Simulation summary

When cubic Ca4InPb3 [No. 229] is calculated with r²SCAN, the formation enthalpy is -0.62 eV atom⁻¹.

When orthorhombic Hf2Rh5Sn [No. 55] is calculated with r²SCAN, the formation enthalpy is -0.92 eV atom⁻¹.

When tetragonal tantalum trialuminide [No. 123] is calculated with HSE, the formation enthalpy is -0.14 eV atom⁻¹. In experiments on TaAl3 (I4/mmm), the formation enthalpy is -26.1 kcal/mol (298 K).

We ran r²SCAN on tetragonal Y2CuAu3Si4 [No. 115] and found that its formation enthalpy is -0.56 eV atom⁻¹.

When monoclinic Na3Sc2TiTe6 [No. 12] is calculated with r2SCAN+rVV10, the formation enthalpy is -1.26 eV atom⁻¹.

We ran r2SCAN-L on rhombohedral Sc2SbAs [No. 166] and found that its formation enthalpy is -1.27 eV atom⁻¹.

When PrMo2Si2C [P4/mmm] is calculated with r²SCAN, the formation enthalpy is -0.48 eV atom⁻¹.

We ran r²SCAN on orthorhombic Y3ScSe4 [No. 65] and found that its formation enthalpy is -1.95 eV atom⁻¹.

When trigonal SrCaCu2P2 [No. 164] is calculated with r²SCAN, the formation enthalpy is -0.98 eV atom⁻¹.

We ran r2SCAN+rVV10 on rhombohedral Sr2RuGa [No. 160] and found that its formation enthalpy is -0.20 eV atom⁻¹.

We ran r²SCAN on orthorhombic Nb3Co4Ge4 [No. 71] and found that its formation enthalpy is -0.31 eV atom⁻¹.

We ran LDA on tetragonal Ti3ZnAlIn [No. 139] and found that its formation enthalpy is -0.30 eV atom⁻¹.

We ran r2SCAN+rVV10 on triclinic C14H11NO4S [No. 2] and found that its formation enthalpy is -0.18 eV atom⁻¹.

When tetragonal ZrTaCu2Ge4 [No. 99] is calculated with r²SCAN, the formation enthalpy is -0.34 eV atom⁻¹.

We ran r2SCAN+rVV10 on orthorhombic YBeBi [No. 63] and found that its formation enthalpy is -0.32 eV atom⁻¹.

When LiPuI3 [P21/m] is calculated with r2SCAN+rVV10, the formation enthalpy is -1.34 eV atom⁻¹.

We ran r2SCAN+rVV10 on monoclinic mercury peroxide [No. 12] and found that its formation enthalpy is 0.00 eV atom⁻¹.

When monoclinic Mg16Hf7TaO32 [No. 12] is calculated with r²SCAN, the formation enthalpy is -3.18 eV atom⁻¹.

When BaSrO4 [C2/m] (1 + 1 superlattice) is calculated with rSCAN (remark: doubtful: it includes the strain energy of another functional's geometry), the formation enthalpy is -2.05 eV atom⁻¹.

When trigonal Cd2Hg2SeTe3 [No. 156] is calculated with GGA-PBEsol, the formation enthalpy is -0.28 eV atom⁻¹.

When hexagonal CsHf3Bi5 [No. 191] is calculated with r²SCAN, the formation enthalpy is -0.33 eV atom⁻¹.

When tetragonal NaBaAgSnSe4 [No. 82] is calculated with mBEEF (remark: doubtful: it includes the strain energy of another functional's geometry), the formation enthalpy is -1.04 eV atom⁻¹.

We ran LDA on orthorhombic Hf2ZrAlC4 [No. 47] and found that its formation enthalpy is -0.51 eV atom⁻¹.

When orthorhombic La4PtSeTeS [No. 74] is calculated with r2SCAN+SOC (remark: doubtful: it includes the strain energy of another functional's geometry), the formation enthalpy is -1.84 eV atom⁻¹.

We ran GGA-PBEsol on tetragonal Zr2TiCu [No. 131] and found that its formation enthalpy is 0.01 eV atom⁻¹.

When triclinic W4Se6TeS [No. 1] is calculated with rVV10, the formation enthalpy is -0.36 eV atom⁻¹.

When Tl2SBr3Cl3 [Fmm2] is calculated with optPBE-vdW, the formation enthalpy is -0.73 eV atom⁻¹.

When orthorhombic Ba3Cu3Ga8 [No. 71] is calculated with r²SCAN, the formation enthalpy is -0.33 eV atom⁻¹.

We ran WC on Ti4RhCu [Cmmm] and found that its formation enthalpy is -0.37 eV atom⁻¹.

When tetragonal Al2TeSe4 [No. 87] is calculated with HSE, the formation enthalpy is -0.72 eV atom⁻¹.

We ran r2SCAN+rVV10 on triclinic C5H8N6OS2 [No. 2] and found that its formation enthalpy is -0.14 eV atom⁻¹.

We ran r2SCAN+rVV10 on monoclinic AgBi3Se5 [No. 12] and found that its formation enthalpy is -0.39 eV atom⁻¹.